Calculated properties

compound & symmetry & method & result \\
\hline
rhombohedral Ca$_4$AuBi$_2$ & R-3m & r²SCAN+rVV10 & field gradient Vzz (Bi) 2.91 ×10²¹ V/m²; field gradient's asymmetry (Bi) 0.00; quadrupole coupling size (Bi) 29.7 MHz; highest NQR line (Bi) 4.95 MHz \\
rhombohedral Li$_3$AgU$_3$Se$_8$ & R-3m & DFT (r2SCAN) & field gradient Vzz (Li) -0.013 ×10²¹ V/m²; field gradient's asymmetry (Li) 0.98; quadrupole coupling size (Li) 0.012 MHz; highest NQR line (Li) 0.007 MHz; field gradient Vzz (Ag) 2.32 ×10²¹ V/m²; field gradient's asymmetry (Ag) 0.00 \\
monoclinic CeNpAsO & P2$_1$ & r²SCAN+rVV10 & field gradient Vzz (As) 3.30 ×10²¹ V/m²; field gradient's asymmetry (As) 0.81; quadrupole coupling size (As) 24.8 MHz; highest NQR line (As) 13.7 MHz; field gradient Vzz (O) -0.76 ×10²¹ V/m²; field gradient's asymmetry (O) 0.91 \\
Cu2TaS4 & P-42m & r²SCAN+rVV10 & field gradient Vzz (Cu) 1.42 ×10²¹ V/m²; field gradient's asymmetry (Cu) 0.88; quadrupole coupling size (Cu) 7.56 MHz; highest NQR line (Cu) 4.24 MHz; field gradient Vzz (Ta) 22.6 ×10²¹ V/m²; field gradient's asymmetry (Ta) 0.00 \\
Zr4GaC2Sb & P-6m2 & DFT (r2SCAN) & field gradient Vzz (Ga) -17.4 ×10²¹ V/m²; field gradient's asymmetry (Ga) 0.00; quadrupole coupling size (Ga) 71.9 MHz; highest NQR line (Ga) 35.9 MHz; field gradient Vzz (C) 0.13 ×10²¹ V/m²; field gradient's asymmetry (C) 0.00 \\
rhombohedral Na$_2$LiBiI$_6$ & R3 & r²SCAN+rVV10 & field gradient Vzz (Li) 0.00 ×10²¹ V/m²; field gradient Vzz (Bi) -1.23 ×10²¹ V/m²; field gradient's asymmetry (Bi) 0.00; quadrupole coupling size (Bi) 12.5 MHz; highest NQR line (Bi) 2.09 MHz \\
cubic La$_6$Mg$_4$Pd$_{13}$ & Im-3m & DFT (r2SCAN) & field gradient Vzz (La) 6.68 ×10²¹ V/m²; field gradient's asymmetry (La) 0.00; quadrupole coupling size (La) 33.3 MHz; highest NQR line (La) 7.13 MHz; field gradient Vzz (Mg) 2.31 ×10²¹ V/m²; field gradient's asymmetry (Mg) 0.00 \\
rhombohedral CrRh$_4$Ge$_2$ & R-3m & DFT (r2SCAN) & field gradient Vzz (Cr) 0.39 ×10²¹ V/m²; field gradient's asymmetry (Cr) 0.39; quadrupole coupling size (Cr) 1.42 MHz; highest NQR line (Cr) 0.729 MHz; field gradient Vzz (Ge) 0.63 ×10²¹ V/m²; field gradient's asymmetry (Ge) 0.08 \\
monoclinic RbTlGeS$_3$ & C2/m & r²SCAN+rVV10 & field gradient Vzz (Ge) 7.22 ×10²¹ V/m²; field gradient's asymmetry (Ge) 0.91; quadrupole coupling size (Ge) 34.2 MHz; highest NQR line (Ge) 5.30 MHz \\
monoclinic YPd$_8$Zn$_2$ & C2/m & DFT (r2SCAN) & field gradient Vzz (Y) -0.88 ×10²¹ V/m²; field gradient's asymmetry (Y) 0.77; field gradient Vzz (Zn) -1.91 ×10²¹ V/m²; field gradient's asymmetry (Zn) 0.02; quadrupole coupling size (Zn) 5.64 MHz; highest NQR line (Zn) 1.69 MHz \\
tetragonal K$_2$BiAlTe$_4$ & I-42m & r²SCAN+rVV10 & field gradient Vzz (K) -1.36 ×10²¹ V/m²; field gradient's asymmetry (K) 0.86; quadrupole coupling size (K) 1.99 MHz; highest NQR line (K) 1.11 MHz; field gradient Vzz (Bi) 3.10 ×10²¹ V/m²; field gradient's asymmetry (Bi) 0.00 \\
tetragonal Ba$_2$ZnF$_6$ & I4/mmm & DFT (r2SCAN) & field gradient Vzz (Ba) 1.16 ×10²¹ V/m²; field gradient's asymmetry (Ba) 0.00; quadrupole coupling size (Ba) 6.64 MHz; highest NQR line (Ba) 3.32 MHz; field gradient Vzz (Zn) -5.77 ×10²¹ V/m²; field gradient's asymmetry (Zn) 0.00 \\
tetragonal NiCu$_2$Au & I-4m2 & DFT (r2SCAN) & field gradient Vzz (Ni) -0.98 ×10²¹ V/m²; field gradient's asymmetry (Ni) 0.00; quadrupole coupling size (Ni) 3.86 MHz; highest NQR line (Ni) 1.93 MHz \\
tetragonal Ti$_3$Ni$_4$Al & P4/mmm & DFT (r2SCAN) & field gradient Vzz (Ni) -1.30 ×10²¹ V/m²; field gradient's asymmetry (Ni) 0.74; quadrupole coupling size (Ni) 5.10 MHz; highest NQR line (Ni) 2.77 MHz; field gradient Vzz (Al) 0.23 ×10²¹ V/m²; field gradient's asymmetry (Al) 0.00 \\
orthorhombic CsTaMoO$_6$ & Imma & DFT (r2SCAN) & field gradient Vzz (Cs) 0.38 ×10²¹ V/m²; field gradient's asymmetry (Cs) 0.03; quadrupole coupling size (Cs) 0.031 MHz; highest NQR line (Cs) 0.007 MHz; field gradient Vzz (Ta) -14.7 ×10²¹ V/m²; field gradient's asymmetry (Ta) 0.58 \\
monoclinic K$_2$BiInO$_4$ & P2/m & DFT (r2SCAN) & field gradient Vzz (Bi) 7.04 ×10²¹ V/m²; field gradient's asymmetry (Bi) 0.60; quadrupole coupling size (Bi) 71.8 MHz; highest NQR line (Bi) 11.6 MHz; field gradient Vzz (In) 6.66 ×10²¹ V/m²; field gradient's asymmetry (In) 0.09 \\
monoclinic CuTe$_2$Se$_2$ & C2/c & r²SCAN+rVV10 & field gradient Vzz (Se) -22.7 ×10²¹ V/m²; field gradient's asymmetry (Se) 0.70 \\
hexagonal NdZnIn & P6$_3$/mmc & DFT (r2SCAN) & field gradient Vzz (Zn) 6.40 ×10²¹ V/m²; field gradient's asymmetry (Zn) 0.00; quadrupole coupling size (Zn) 18.9 MHz; highest NQR line (Zn) 5.66 MHz; field gradient Vzz (In) 6.56 ×10²¹ V/m²; field gradient's asymmetry (In) 0.00 \\
orthorhombic AgInSn & Ima2 & DFT (r2SCAN) & field gradient Vzz (Sn) -3.88 ×10²¹ V/m²; field gradient's asymmetry (Sn) 0.84 \\
tetragonal Cs$_3$TeF$_8$ & I-42m & DFT (r2SCAN) & field gradient Vzz (Te) -3.05 ×10²¹ V/m²; field gradient's asymmetry (Te) 0.00 \\
La2RuIr3 & P63/mmc & DFT (r2SCAN) & field gradient Vzz (La) 2.42 ×10²¹ V/m²; field gradient's asymmetry (La) 0.00; quadrupole coupling size (La) 12.0 MHz; highest NQR line (La) 2.58 MHz; field gradient's asymmetry (Ru) 0.00 \\
monoclinic Ba$_2$BiV$_3$O$_{11}$ & P2$_1$/c & DFT (r2SCAN) & field gradient Vzz (Bi) -15.1 ×10²¹ V/m²; field gradient's asymmetry (Bi) 0.58; quadrupole coupling size (Bi) 154 MHz; highest NQR line (Bi) 24.9 MHz \\
orthorhombic TaVCr & Imma & DFT (r2SCAN) & field gradient Vzz (Ta) 3.28 ×10²¹ V/m²; field gradient's asymmetry (Ta) 0.74; quadrupole coupling size (Ta) 251 MHz; highest NQR line (Ta) 50.7 MHz; field gradient Vzz (V) -0.61 ×10²¹ V/m²; field gradient's asymmetry (V) 0.39 \\
Ni5Pt2Sb & Fmmm & DFT (r2SCAN) & field gradient Vzz (Sb) 6.60 ×10²¹ V/m²; field gradient's asymmetry (Sb) 0.27; quadrupole coupling size (Sb) 86.6 MHz; highest NQR line (Sb) 25.6 MHz \\
rhombohedral RbSmS$_2$ & R-3m & r²SCAN+rVV10 & field gradient Vzz (Rb) -5.97 ×10²¹ V/m²; field gradient's asymmetry (Rb) 0.00; quadrupole coupling size (Rb) 19.3 MHz; highest NQR line (Rb) 9.64 MHz; field gradient Vzz (S) 0.015 ×10²¹ V/m²; field gradient's asymmetry (S) 0.00 \\
hexagonal Sc$_3$RhGa$_3$Ge$_2$ & P-62m & DFT (r2SCAN) & field gradient Vzz (Sc) 1.25 ×10²¹ V/m²; field gradient's asymmetry (Sc) 0.26; quadrupole coupling size (Sc) 6.67 MHz; highest NQR line (Sc) 1.42 MHz; field gradient Vzz (Rh) 3.30 ×10²¹ V/m²; field gradient's asymmetry (Rh) 0.00 \\
ScZn3 & Cmcm & DFT (r2SCAN) & field gradient Vzz (Sc) -1.80 ×10²¹ V/m²; field gradient's asymmetry (Sc) 0.11; quadrupole coupling size (Sc) 9.57 MHz; highest NQR line (Sc) 2.05 MHz \\
monoclinic Co$_4$As$_3$P & Pm & DFT (r2SCAN) & field gradient Vzz (P) 4.78 ×10²¹ V/m²; field gradient's asymmetry (P) 0.72 \\
monoclinic TlBiCdTe$_3$ & P2$_1$/m & r²SCAN+rVV10 & field gradient Vzz (Cd) 2.30 ×10²¹ V/m²; field gradient's asymmetry (Cd) 0.88 \\
cubic nickel orthotitanate (Ni$_2$TiO$_4$) & Fd-3m & r²SCAN+U & field gradient Vzz (Ni) -0.31 ×10²¹ V/m²; field gradient's asymmetry (Ni) 0.00; quadrupole coupling size (Ni) 1.21 MHz; highest NQR line (Ni) 0.603 MHz; field gradient Vzz (Ti) 0.00 ×10²¹ V/m²; field gradient Vzz (O) 1.89 ×10²¹ V/m² \\
KZnSbS3 & P21/m & r²SCAN+rVV10 & field gradient Vzz (K) -0.76 ×10²¹ V/m²; field gradient's asymmetry (K) 0.18; quadrupole coupling size (K) 1.11 MHz; highest NQR line (K) 0.558 MHz; field gradient Vzz (Zn) 1.48 ×10²¹ V/m²; field gradient's asymmetry (Zn) 0.56 \\
Li2UZr2Se6 & C2/m & DFT (r2SCAN) & field gradient Vzz (Li) 0.02 ×10²¹ V/m²; field gradient Vzz (Zr) -1.88 ×10²¹ V/m²; field gradient's asymmetry (Zr) 0.44; quadrupole coupling size (Zr) 7.98 MHz; highest NQR line (Zr) 2.31 MHz \\